Simulation summary

Experimentally, B2O3 (amorphous) has a refractive index of 1.459 (glass). Experimentally, B2O3 (hexagonal, P3121) has a size of the birefringence of 0.033. According to r2SCAN+rVV10 with independent particles and HSE06's gap, at long wavelengths, B2O3 (C2) (gap: HSE06, wavelength: 200, thickness: 500) has an index of refraction n(λ → ∞) at the independent-particle level of 1.50 and a Δn(ω→0) in the IPA of 0.082.

According to r2SCAN+rVV10 with independent particles and HSE06's gap, at long wavelengths, NbOCl2 (Fddd) (gap: HSE06, wavelength: 420, thickness: 500) has an index of refraction n(λ → ∞) at the independent-particle level of 2.20 and a Δn(ω→0) in the IPA of 0.409.

According to r2SCAN+rVV10 with independent particles and HSE06's gap, at long wavelengths, monoclinic Pb<sub>3</sub>CN<sub>2</sub>S<sub>2</sub> (C2/m, no. 12) (gap: HSE06, wavelength: 589, thickness: 500) has an index of refraction n(λ → ∞) at the independent-particle level of 2.91 and a Δn(ω→0) in the IPA of 0.370.

At the r2SCAN with independent particles and HSE06's gap, at long wavelengths level, orthorhombic FeMg<sub>4</sub>H<sub>6</sub> (Cmmm, no. 65) (gap: HSE06, wavelength: 589, thickness: 500) shows an index of refraction n(λ → ∞) at the independent-particle level of 3.02 and a Δn(ω→0) in the IPA of 0.769.